Calculated properties

Task: estimate the r²SCAN+rVV10 result for In2SnBi (space group Pmmn).
Answer: formation energy relative to the convex hull 33 meV atom⁻¹, atomisation energy per atom 2.81 eV atom⁻¹, DOS at EF 0.41 per eV per atom, band value of the electronic specific heat coefficient 3.88 mJ/(mol K²), volumetric mass density 8.29 g/cm3 and energy of formation including the spin-orbit interaction 0.010 eV atom⁻¹

Task: estimate the r2SCAN result for Th5Sc3 (space group P4/mmm).
Answer: formation energy relative to the convex hull 50 meV atom⁻¹, atomisation energy per atom 5.17 eV atom⁻¹, DOS at EF 1.28 per eV per atom, band value of the electronic specific heat coefficient 24.08 mJ/(mol K²), volumetric mass density 9.07 g/cm3 and energy of formation including the spin-orbit interaction 0.038 eV atom⁻¹

Q: What does r2SCAN give for HfGe (space group Cmcm)?
A: The formation energy relative to the convex hull is 23 meV atom⁻¹, the atomisation energy per atom is 5.79 eV atom⁻¹, the DOS at EF is 0.30 per eV per atom, the band value of the electronic specific heat coefficient is 1.42 mJ/(mol K²), the volumetric mass density is 11.51 g/cm3 and the energy of formation including the spin-orbit interaction is -0.674 eV atom⁻¹.

Task: estimate the r2SCAN result for Pt8SiB2 (space group C2/m).
Answer: formation energy relative to the convex hull 74 meV atom⁻¹, atomisation energy per atom 6.00 eV atom⁻¹, DOS at EF 0.34 per eV per atom, band value of the electronic specific heat coefficient 8.8 mJ/(mol K²), volumetric mass density 17.1 g/cm3 and energy of formation including the spin-orbit interaction -0.277 eV atom⁻¹

Task: estimate the r2SCAN result for Sc3PaS6 (space group P21/m).
Answer: formation energy relative to the convex hull 21 meV atom⁻¹, atomisation energy per atom 5.73 eV atom⁻¹, DOS at EF 0.32 per eV per atom, band value of the electronic specific heat coefficient 7.6 mJ/(mol K²), volumetric mass density 4.54 g/cm3 and energy of formation including the spin-orbit interaction -2.110 eV atom⁻¹

Q: What does r2SCAN give for LaYNi10 (space group Pmmm)?
A: The formation energy relative to the convex hull is 2 meV atom⁻¹, the atomisation energy per atom is 4.81 eV atom⁻¹, the DOS at EF is 0.70 per eV per atom, the band value of the electronic specific heat coefficient is 19.8 mJ/(mol K²) and the volumetric mass density is 8.28 g/cm3.

Task: estimate the r2SCAN result for La2TiPt4Ga3 (space group P-4m2).
Answer: formation energy relative to the convex hull 33 meV atom⁻¹, atomisation energy per atom 5.43 eV atom⁻¹, DOS at EF 0.68 per eV per atom, band value of the electronic specific heat coefficient 15.9 mJ/(mol K²), volumetric mass density 11.1 g/cm3 and energy of formation including the spin-orbit interaction -1.041 eV atom⁻¹

Task: estimate the r2SCAN result for La5Pt (space group Cm).
Answer: formation energy relative to the convex hull 79 meV atom⁻¹, atomisation energy per atom 4.61 eV atom⁻¹, DOS at EF 0.92 per eV per atom, band value of the electronic specific heat coefficient 12.96 mJ/(mol K²), volumetric mass density 7.01 g/cm3 and energy of formation including the spin-orbit interaction -0.379 eV atom⁻¹

Task: estimate the r2SCAN result for Sc6BiP2S3 (space group C2/m).
Answer: formation energy relative to the convex hull 75 meV atom⁻¹, atomisation energy per atom 5.24 eV atom⁻¹, DOS at EF 0.38 per eV per atom, band value of the electronic specific heat coefficient 10.8 mJ/(mol K²), volumetric mass density 4.49 g/cm3 and energy of formation including the spin-orbit interaction -1.733 eV atom⁻¹

Q: What does r2SCAN give for MgIr2Ga2 (space group P4/mbm)?
A: The formation energy relative to the convex hull is 33 meV atom⁻¹, the atomisation energy per atom is 4.83 eV atom⁻¹, the DOS at EF is 0.22 per eV per atom, the band value of the electronic specific heat coefficient is 2.60 mJ/(mol K²), the volumetric mass density is 11.92 g/cm3 and the energy of formation including the spin-orbit interaction is -0.475 eV atom⁻¹.

Task: estimate the r2SCAN result for Ti2Nb4Zn3C3 (space group C2/c).
Answer: formation energy relative to the convex hull 91 meV atom⁻¹, atomisation energy per atom 5.70 eV atom⁻¹, DOS at EF 0.56 per eV per atom, band value of the electronic specific heat coefficient 15.7 mJ/(mol K²) and volumetric mass density 6.82 g/cm3

Task: estimate the r2SCAN result for ScPdCuAu (space group I-4m2).
Answer: formation energy relative to the convex hull 68 meV atom⁻¹, atomisation energy per atom 4.49 eV atom⁻¹, DOS at EF 0.38 per eV per atom, band value of the electronic specific heat coefficient 3.56 mJ/(mol K²), volumetric mass density 10.86 g/cm3 and energy of formation including the spin-orbit interaction -0.638 eV atom⁻¹

Q: What does r2SCAN give for V3NiAl (space group P21/m)?
A: The formation energy relative to the convex hull is 54 meV atom⁻¹, the atomisation energy per atom is 4.71 eV atom⁻¹, the DOS at EF is 0.49 per eV per atom, the band value of the electronic specific heat coefficient is 5.75 mJ/(mol K²) and the volumetric mass density is 6.08 g/cm3.

Q: What does r²SCAN+rVV10 give for Ba3Pt2Zn2As4 (space group P-3m1)?
A: The formation energy relative to the convex hull is 39 meV atom⁻¹, the atomisation energy per atom is 4.11 eV atom⁻¹, the DOS at EF is 0.46 per eV per atom, the band value of the electronic specific heat coefficient is 11.9 mJ/(mol K²), the volumetric mass density is 7.49 g/cm3 and the energy of formation including the spin-orbit interaction is -0.956 eV atom⁻¹.

Task: estimate the r²SCAN+rVV10 result for K3Ce3HgSe8 (space group C2/m).
Answer: formation energy relative to the convex hull 85 meV atom⁻¹, atomisation energy per atom 4.13 eV atom⁻¹, DOS at EF 0.74 per eV per atom, band value of the electronic specific heat coefficient 26.2 mJ/(mol K²), volumetric mass density 4.85 g/cm3 and energy of formation including the spin-orbit interaction -1.584 eV atom⁻¹

Q: What does r2SCAN give for MoNi4Pt3 (space group Immm)?
A: The formation energy relative to the convex hull is 97 meV atom⁻¹, the atomisation energy per atom is 5.25 eV atom⁻¹, the DOS at EF is 1.26 per eV per atom, the band value of the electronic specific heat coefficient is 23.68 mJ/(mol K²), the volumetric mass density is 14.56 g/cm3 and the energy of formation including the spin-orbit interaction is -0.092 eV atom⁻¹.

Q: What does r2SCAN give for NiSnSb (space group Pmn21)?
A: The formation energy relative to the convex hull is 36 meV atom⁻¹, the atomisation energy per atom is 3.63 eV atom⁻¹, the DOS at EF is 0.29 per eV per atom, the band value of the electronic specific heat coefficient is 2.07 mJ/(mol K²), the volumetric mass density is 7.95 g/cm3 and the energy of formation including the spin-orbit interaction is -0.138 eV atom⁻¹.

Task: estimate the r2SCAN result for Sc2NiGeSi (space group C2/m).
Answer: formation energy relative to the convex hull 2 meV atom⁻¹, atomisation energy per atom 5.15 eV atom⁻¹, DOS at EF 0.44 per eV per atom, band value of the electronic specific heat coefficient 5.20 mJ/(mol K²) and volumetric mass density 5.03 g/cm3

Task: estimate the r2SCAN result for Sc4IrCu3 (space group P4/mmm).
Answer: formation energy relative to the convex hull 10 meV atom⁻¹, atomisation energy per atom 4.87 eV atom⁻¹, DOS at EF 0.62 per eV per atom, band value of the electronic specific heat coefficient 11.60 mJ/(mol K²), volumetric mass density 6.93 g/cm3 and energy of formation including the spin-orbit interaction -0.498 eV atom⁻¹

Q: What does r2SCAN give for CoRhPd (space group Cmcm)?
A: The formation energy relative to the convex hull is 20 meV atom⁻¹, the atomisation energy per atom is 4.76 eV atom⁻¹, the DOS at EF is 0.67 per eV per atom, the band value of the electronic specific heat coefficient is 4.77 mJ/(mol K²) and the volumetric mass density is 11.04 g/cm3.

Task: estimate the r2SCAN result for SrCuSn6 (space group P4/mmm).
Answer: formation energy relative to the convex hull 167 meV atom⁻¹, atomisation energy per atom 3.22 eV atom⁻¹, DOS at EF 0.45 per eV per atom, band value of the electronic specific heat coefficient 8.40 mJ/(mol K²), volumetric mass density 6.32 g/cm3 and energy of formation including the spin-orbit interaction -0.064 eV atom⁻¹

Q: What does r2SCAN give for FeRh5 (space group Cmmm)?
A: The formation energy relative to the convex hull is 24 meV atom⁻¹, the atomisation energy per atom is 5.37 eV atom⁻¹, the DOS at EF is 1.04 per eV per atom, the band value of the electronic specific heat coefficient is 14.76 mJ/(mol K²) and the volumetric mass density is 11.66 g/cm3.

Task: estimate the r²SCAN+rVV10 result for Y2SnAs (space group R-3m).
Answer: formation energy relative to the convex hull 92 meV atom⁻¹, atomisation energy per atom 5.07 eV atom⁻¹, DOS at EF 0.32 per eV per atom, band value of the electronic specific heat coefficient 3.00 mJ/(mol K²), volumetric mass density 5.76 g/cm3 and energy of formation including the spin-orbit interaction -1.272 eV atom⁻¹

Task: estimate the r2SCAN result for Ca4PtAu (space group P4/mmm).
Answer: formation energy relative to the convex hull 46 meV atom⁻¹, atomisation energy per atom 3.60 eV atom⁻¹, DOS at EF 0.41 per eV per atom, band value of the electronic specific heat coefficient 5.82 mJ/(mol K²), volumetric mass density 5.21 g/cm3 and energy of formation including the spin-orbit interaction -0.693 eV atom⁻¹

Task: estimate the r2SCAN result for La3AlGe (space group C2/m).
Answer: formation energy relative to the convex hull 79 meV atom⁻¹, atomisation energy per atom 4.42 eV atom⁻¹, DOS at EF 0.50 per eV per atom, band value of the electronic specific heat coefficient 5.85 mJ/(mol K²) and volumetric mass density 5.62 g/cm3

Task: estimate the r2SCAN result for BaMgGaAl2 (space group Imm2).
Answer: formation energy relative to the convex hull 4 meV atom⁻¹, atomisation energy per atom 3.08 eV atom⁻¹, DOS at EF 0.36 per eV per atom, band value of the electronic specific heat coefficient 4.25 mJ/(mol K²) and volumetric mass density 3.87 g/cm3

Q: What does r2SCAN give for La3CoGa5 (space group P-62m)?
A: The formation energy relative to the convex hull is 144 meV atom⁻¹, the atomisation energy per atom is 3.97 eV atom⁻¹, the DOS at EF is 0.68 per eV per atom, the band value of the electronic specific heat coefficient is 14.40 mJ/(mol K²) and the volumetric mass density is 6.91 g/cm3.

Q: What does r2SCAN give for NiRh5Zn4 (space group P4/mmm)?
A: The formation energy relative to the convex hull is 19 meV atom⁻¹, the atomisation energy per atom is 4.10 eV atom⁻¹, the DOS at EF is 0.53 per eV per atom, the band value of the electronic specific heat coefficient is 12.5 mJ/(mol K²) and the volumetric mass density is 10.53 g/cm3.

Q: What does r2SCAN give for Zr2MnAu (space group P4/mmm)?
A: The formation energy relative to the convex hull is 63 meV atom⁻¹, the atomisation energy per atom is 4.83 eV atom⁻¹, the DOS at EF is 0.62 per eV per atom, the band value of the electronic specific heat coefficient is 5.84 mJ/(mol K²), the volumetric mass density is 9.32 g/cm3 and the energy of formation including the spin-orbit interaction is -0.337 eV atom⁻¹.

Task: estimate the r²SCAN+U result for Ra4AcMn3O12 (space group R-3m).
Answer: formation energy relative to the convex hull 39 meV atom⁻¹, DOS at EF 0.47 per eV per atom, band value of the electronic specific heat coefficient 22.4 mJ/(mol K²), volumetric mass density 7.99 g/cm3 and energy of formation including the spin-orbit interaction -2.582 eV atom⁻¹

Q: What does r2SCAN give for La6CuAl (space group I4/mmm)?
A: The formation energy relative to the convex hull is 54 meV atom⁻¹, the atomisation energy per atom is 4.00 eV atom⁻¹, the DOS at EF is 1.01 per eV per atom, the band value of the electronic specific heat coefficient is 19.12 mJ/(mol K²) and the volumetric mass density is 5.92 g/cm3.

Task: estimate the r2SCAN result for SrMg5In2 (space group Immm).
Answer: formation energy relative to the convex hull 18 meV atom⁻¹, atomisation energy per atom 2.11 eV atom⁻¹, DOS at EF 0.35 per eV per atom, band value of the electronic specific heat coefficient 6.64 mJ/(mol K²) and volumetric mass density 3.42 g/cm3